DFT results

| Crystal | Space group | Functional | Result |
|---|---|---|---|
| ScSiTe3 | P-31m | PET-OMAD-S+D3(BJ) (machine-learned potential) | volume of the unit cell 270.6 Å³; number of formula units Z 2 |
| Ni-Ag-Al compound NiAgAl4 | P3m1 | MS-B86bl | conventional cell volume 90.58 Å³; number of formula units Z 1 |